First-principles data

| Compound | Space group | Functional | Result |
|---|---|---|---|
| potassium hydrosulfide | Cmcm | PET-OMat-S (machine-learned potential) | unit cell volume 284.9 Å³; number of atoms in the cell 12 |
| BaSr₃Sn₂Te₆ | Cm | GGA-PBEsol | volume of the unit cell 853.9 Å³; number of formula units Z 2 |